Computed values

HfZr<sub>3</sub>Sb<sub>4</sub> in P3m1 | r²SCAN | ε<sub>2</sub> at 0.5 eV excluding the intraband (Drude) term: 47 | ε<sub>2</sub> at 0.75 eV excluding the intraband (Drude) term: 40 | ε<sub>2</sub> at 1 eV excluding the intraband (Drude) term: 40 | ε<sub>2</sub> at 1.25 eV excluding the intraband (Drude) term: 28 | ε<sub>2</sub> at 1.5 eV excluding the intraband (Drude) term: 22 | ε<sub>2</sub> at 2 eV excluding the intraband (Drude) term: 13
Sr<sub>3</sub>Ir<sub>2</sub>Ge<sub>3</sub> in Cmcm | r²SCAN | ε<sub>2</sub> at 0.5 eV excluding the intraband (Drude) term: 74 | ε<sub>2</sub> at 0.75 eV excluding the intraband (Drude) term: 42 | ε<sub>2</sub> at 1 eV excluding the intraband (Drude) term: 20 | ε<sub>2</sub> at 1.25 eV excluding the intraband (Drude) term: 14 | ε<sub>2</sub> at 1.5 eV excluding the intraband (Drude) term: 11 | ε<sub>2</sub> at 2 eV excluding the intraband (Drude) term: 11
Sc<sub>6</sub>Ni<sub>5</sub> in Immm | r²SCAN | ε<sub>2</sub> at 0.5 eV excluding the intraband (Drude) term: 112 | ε<sub>2</sub> at 0.75 eV excluding the intraband (Drude) term: 54 | ε<sub>2</sub> at 1 eV excluding the intraband (Drude) term: 29 | ε<sub>2</sub> at 1.25 eV excluding the intraband (Drude) term: 15 | ε<sub>2</sub> at 1.5 eV excluding the intraband (Drude) term: 11 | ε<sub>2</sub> at 2 eV excluding the intraband (Drude) term: 8.5
Mg<sub>3</sub>In<sub>2</sub>Ga<sub>2</sub> in C2/m | r²SCAN | ε<sub>2</sub> at 3 eV excluding the intraband (Drude) term: 7.2 | ε<sub>2</sub> at 5 eV excluding the intraband (Drude) term: 1.4
LaYIr<sub>4</sub> in F-43m | r²SCAN | ε<sub>2</sub> at 3 eV excluding the intraband (Drude) term: 17 | ε<sub>2</sub> at 5 eV excluding the intraband (Drude) term: 7.5
RaAgF<sub>6</sub> in R-3m | r²SCAN | ε<sub>2</sub> at 3 eV excluding the intraband (Drude) term: 4.0 | ε<sub>2</sub> at 5 eV excluding the intraband (Drude) term: 0.22
AuAsTe in Ima2 | r²SCAN+rVV10 | ε<sub>2</sub> at 0.5 eV excluding the intraband (Drude) term: 18 | ε<sub>2</sub> at 0.75 eV excluding the intraband (Drude) term: 20 | ε<sub>2</sub> at 1 eV excluding the intraband (Drude) term: 29 | ε<sub>2</sub> at 1.25 eV excluding the intraband (Drude) term: 26 | ε<sub>2</sub> at 1.5 eV excluding the intraband (Drude) term: 19 | ε<sub>2</sub> at 2 eV excluding the intraband (Drude) term: 13
La<sub>3</sub>Sc<sub>2</sub>Ga<sub>4</sub> in C2/m | r²SCAN | ε<sub>2</sub> at 0.5 eV excluding the intraband (Drude) term: 44 | ε<sub>2</sub> at 0.75 eV excluding the intraband (Drude) term: 39 | ε<sub>2</sub> at 1 eV excluding the intraband (Drude) term: 34 | ε<sub>2</sub> at 1.25 eV excluding the intraband (Drude) term: 27 | ε<sub>2</sub> at 1.5 eV excluding the intraband (Drude) term: 24 | ε<sub>2</sub> at 2 eV excluding the intraband (Drude) term: 19